Compound, Space group, Method, Remark, Magnetic moment [μB/formula unit]
Al1 Ge2 La1 O9 Sr2, C2/c, r2SCAN meta-GGA, -, 0.00
CrAsO3, Pnma, r2SCAN meta-GGA, -, 0.00
Ba6 Cs1 O18 Ru4 Ti1, P-3m1, r²SCAN+rVV10, the magnetic order is undecided, 1.00
Na3Cu2GaO6 (sodium copper gallium oxide), C2/m, r2SCAN meta-GGA, -, 0.00
Cl3 H4 Si2, P1, r²SCAN+D4, -, 0.00
MgAuInSe3, Cm, r²SCAN+rVV10, -, 0.00
As1 Sc4 Se3, R-3m, r2SCAN meta-GGA, -, 0.00
Mg5CBi2, C2/c, r²SCAN+rVV10, -, 0.00
CrPt5 intermetallic, P4/mmm, mBEEF, another spin order may be lower, 2.47
Cs2CuMnI5Cl, Fmm2, M06-SX, another spin order may be lower, 4.0
Cu2CdSnTeSe3, Cm, r2SCAN meta-GGA, -, 0.00
HgBe4Te5 (mercury beryllium telluride), P-4m2, r²SCAN+rVV10, -, 0.00
MnCl2 (manganese chloride), P4_2/nmc, r²SCAN+U, -, 0.00
Co3Ni9P4, P1, r2SCAN meta-GGA, -, 0.00
C8 Cd1 Mg1 Te6 Zr16, P-6, r2SCAN meta-GGA, -, 0.00
GaHfNbO6 (gallium hafnium niobium oxide), P2_1/c, HSE06 hybrid DFT, -, 0.00
NaSr4Nb3O12, R-3, r2SCAN meta-GGA, -, 0.00
Cu2Te (copper telluride), P6_3/mmc, r2SCAN meta-GGA, -, 0.00
Zr2Ru3Si (zirconium ruthenium silicide), R-3m, r2SCAN meta-GGA, -, 0.00
YScFe4 intermetallic, F-43m, r2SCAN meta-GGA, -, 7.16
Ag2Cu2Cl7 (silver copper chloride), C2/m, r²SCAN+rVV10, -, 0.00
MnFe4Pd2Ni, P4/mmm, DFT-LDA, another spin order may be lower, 15.63
Ni2P, P-62m, r²SCAN+D4, -, 0.00
TiZn2 intermetallic, Fd-3m, DFT-LDA, -, 0.78
Al2 Hg1 O6 Si1, C2, r2SCAN meta-GGA, -, 0.00
Pt4SnGe3Te4, R3, r²SCAN+rVV10, -, 0.00
awaruite (Ni3Fe), -, DFT (PBEsol), -, 4.76
Li2 O4 Te1, C2/m, r2SCAN meta-GGA, -, 0.00
HoAgS2, I41/amd, DFT (PBEsol), another spin order may be lower, 3.84
B2 Ba1 Ge1 O6, P1, DFT (PBE), -, 0.00
Y4Ga3Si (yttrium gallium silicide), Pmm2, r2SCAN meta-GGA, the magnetic order is undecided, 1.24
Co2Rh intermetallic, I4/mcm, vdW-DF-C09, another spin order may be lower, 3.95